Task: estimate the DFT (r2SCAN) result for LiYPt2 in Fm-3m.
Answer: volume of the conventional unit cell 285.9 Å³ and number of atoms in the cell 16

Task: estimate the rMS-RPBEl result for 1T-NiTe2 in P-3m1.
Answer: unit cell volume 66.50 Å³ and number of atoms in the cell 3